At the r2SCAN meta-GGA level, Ca2Ni3P4 (P-4m2) shows a cell volume of 137.7 Å³ and a number of formula units Z of 1.